compound & space group & functional & remark & magnetic moment [μB per formula unit] \\
\hline
S₃Tb₄Te & P6₃/mmc & r²SCAN & 4f moments left out & 0.00 \\
Mn₂RhTi & P4/mmm & r²SCAN & the magnetic order is undecided & 2.30 \\